Y2Ir4Ge3Si in P-4m2
functional: r2SCAN
colour CIELAB (L*): 76
colour CIELAB (a*): -1
colour CIELAB (b*): 6
colour CIELAB (C*): 7